Calculated properties

Task: estimate the AM05 result for B2NAs [No. 160].
Answer: cell volume (hexagonal axes) 116.0 Å³ and number of formula units Z 3

Q: What does PBEsol+D3 give for Sr4Se3Te [No. 139]?
A: The cell volume is 492.8 Å³ and the number of formula units Z is 2.